Computed values

r²SCAN gives cubic LaOF in F-43m a m_e* of 4.00 m_e.

TASK gives Mg2VO3 (magnesium vanadium oxide) in Immm (remark: doubtful) a m_e* of 1.63 m_e.

HISS gives MnPdO4 in C2/m (remark: not the ground state) a m_e* of 0.87 m_e.

r²SCAN predicts that Tl2SrP2O6 in C2/m has a m_e* of 0.70 m_e.

GLLB-SC gives Sr2SnSe3 in P-3m1 a m_e* of 0.30 m_e.

LDA predicts that WSCl4 in P-1 has a m_e* of 2.45 m_e.

r²SCAN gives CdO (cadmium oxide) in P6_3/m a m_e* of 0.17 m_e. In the lab, CdO (Fm-3m) shows an electron mass of 0.14 m_e.

r2SCAN+rVV10 predicts that Si2PoSe3 in Cm has a m_e* of 0.58 m_e.

r²SCAN predicts that Ca2N2I in C2/c has a m_e* of 1.20 m_e.

HSE06+D3(BJ) gives CO2 in C2/c (at 6 GPa) a m_e* of 0.69 m_e.

r2SCAN+U predicts that Mn5Cr3O16 (manganese chromium oxide) in Cm has a m_e* of 3.70 m_e.

rVV10 predicts that CAl4Cl6O in R3m has a m_e* of 1.58 m_e.

r2SCAN+U gives LaCeO2Cl2 in P4mm a m_e* of 2.00 m_e.

r²SCAN gives NaCuThS3 (sodium copper thorium sulfide) in Cmcm a m_e* of 1.20 m_e.

r2SCAN+rVV10 gives C11H19Cl2NO3RuS2 in P-1 a m_e* of 11.00 m_e.

r2SCAN+U gives Bi2NiInO6 (bismuth nickel indium oxide) in Pc a m_e* of 4.40 m_e.

r2SCAN+U gives NaCo2F6 in C2/m a m_e* of 16.00 m_e.

r2SCAN+rVV10 gives Th2CCl3 in C2/m a m_e* of 4.30 m_e.

r2SCAN+rVV10 predicts that KTbMgBr6 (potassium terbium magnesium bromide) in P-31c has a m_e* of 2.30 m_e.

r2SCAN+D3(BJ) predicts that C6H7NSe3 in P2_1/m has a m_e* of 1.60 m_e.

r²SCAN predicts that K3(CO3)F in R-3c has a m_e* of 0.59 m_e.

PBEsol gives Au2MgSiSeTe3 in P1 a m_e* of 0.67 m_e.

AM05 predicts that FePTe in P21/c has a m_e* of 1.13 m_e.

PBEsol predicts that SrO2 in C2/c (+2.25% shear strain between [010] and [001]) (remark: doubtful: the differences between the cells may be largely numerical noise or rounding) has a m_e* of 1.02 m_e.